First-principles data

## C20H28N4NiO14 [#2]
r2SCAN+rVV10 results
site moments (Ni): 1.68 μB

## CaIn [I4/mmm]
r2SCAN results
elastic constant (C11): 68.5 GPa
elastic constant (C12): 18.5 GPa
elastic constant (C13): 29.3 GPa
elastic constant (C33): 51.0 GPa
elastic constant (C44): 30.0 GPa
elastic constant (C66): 29.9 GPa

## film of CuAl2(110) (I4/mcm) on AlAs(110) (F-43m)
r2SCAN+rVV10 with HSE06 band edges results
remark: this method failed a lab check: a barrier's change between two metals on one substrate
electron barrier: 0.851 eV
hole barrier: 1.13 eV

## double perovskite ErNaCs2Cl6
r2SCAN+rVV10 results
rms displacement along one axis at 0 K (Cs): 0.053 Å
rms displacement along one axis at 0 K (Na): 0.067 Å
rms displacement along one axis at 0 K (Er): 0.037 Å
rms displacement along one axis at 0 K (Cl): 0.070 Å

## BiEu2Ba2SbO [#107]
r2SCAN+rVV10 results
nearest neighbours (Eu–O): 2.50 Å
nearest neighbours (Ba–O): 2.92 Å
nearest neighbours (Eu–Sb): 3.39 Å
nearest neighbours (Eu–Bi): 3.44 Å

## TaSiAs(1 0 0) surface [#129], terminated by TaSiAs over TaSiAs
r2SCAN results
work function: 4.5 eV

## NiAs-type platinum monobismuthide [#194]
PBEsol with spin–orbit coupling results
resistivity rise at 300 K: 0.34 % per K
resistivity at 77 K: 3.4 μΩ cm
resistivity of 8nm wire along best of three axes at 300 K: 25 μΩ cm
current weighted mean free path at 300 K: 7.4 nm
Drude lifetime at 300 K: 8.0 fs
electronic thermal conductivity by Wiedemann Franz at 300 K: 48 W/(m K)

## aluminum antimonate(2 1 0) surface [#113]
r2SCAN+rVV10 results
remark: may be polar
surface energy: 1.9 J/m²